According to PET-MAD-S 1.6 (machine-learned potential), Y3AsS in P2_1/m has a cell volume (10 atoms) of 251.6 Å³.